Computed values

compound, symmetry, functional, result
Sr₅Al₂F₁₆, Ccce, r2SCAN meta-GGA, mean Bader basin volume (Sr) 16.4 Å³; mean Bader basin volume (Al) 3.0 Å³; mean Bader basin volume (F) 14.4 Å³
C₁₈H₁₂CuIN₆S₂, P1̄, r2SCAN+rVV10, mean Bader basin volume (Cu) 14.5 Å³; mean Bader basin volume (C) 9.7 Å³; mean Bader basin volume (N) 15.3 Å³; mean Bader basin volume (H) 6.3 Å³; mean Bader basin volume (S) 25.8 Å³; mean Bader basin volume (I) 47.4 Å³
LiAgS, Fddd, r2SCAN meta-GGA, mean Bader basin volume (Li) 3.7 Å³; mean Bader basin volume (Ag) 23.0 Å³; mean Bader basin volume (S) 29.8 Å³
Cu₆Zn₂Sn, C2/m, r2SCAN meta-GGA, mean Bader basin volume (Cu) 12.5 Å³; mean Bader basin volume (Zn) 12.4 Å³; mean Bader basin volume (Sn) 18.9 Å³
RbInGa2Cl8, P-3, r2SCAN+rVV10, mean Bader basin volume (Rb) 29.8 Å³; mean Bader basin volume (In) 32.7 Å³; mean Bader basin volume (Ga) 10.9 Å³; mean Bader basin volume (Cl) 32.8 Å³
RaSeS₂, P4̄2₁m, r2SCAN+rVV10, mean Bader basin volume (Ra) 28.9 Å³; mean Bader basin volume (Se) 24.9 Å³; mean Bader basin volume (S) 27.2 Å³
La₄AgZn₃, P4/mmm, r2SCAN meta-GGA, mean Bader basin volume (La) 25.6 Å³; mean Bader basin volume (Ag) 30.3 Å³; mean Bader basin volume (Zn) 27.1 Å³
Zr₃Rh, P4/mmm, r2SCAN meta-GGA, mean Bader basin volume (Zr) 19.0 Å³; mean Bader basin volume (Rh) 23.3 Å³
Sc₂PdGa₂, C2/m, r2SCAN meta-GGA, mean Bader basin volume (Sc) 12.2 Å³; mean Bader basin volume (Pd) 23.6 Å³; mean Bader basin volume (Ga) 22.4 Å³
Hf₂ZrNi₂Pt₂As₄, Pm, r2SCAN meta-GGA, mean Bader basin volume (Hf) 13.5 Å³; mean Bader basin volume (Zr) 13.2 Å³; mean Bader basin volume (Ni) 12.6 Å³; mean Bader basin volume (Pt) 21.0 Å³; mean Bader basin volume (As) 20.0 Å³
TaMnRuSn, F4̄3m, r2SCAN meta-GGA, mean Bader basin volume (Ta) 13.8 Å³; mean Bader basin volume (Mn) 12.7 Å³; mean Bader basin volume (Ru) 18.0 Å³; mean Bader basin volume (Sn) 16.1 Å³
In₁₄Sn₅S₂₆, Cm, r2SCAN meta-GGA, mean Bader basin volume (In) 15.7 Å³; mean Bader basin volume (Sn) 22.5 Å³; mean Bader basin volume (S) 26.7 Å³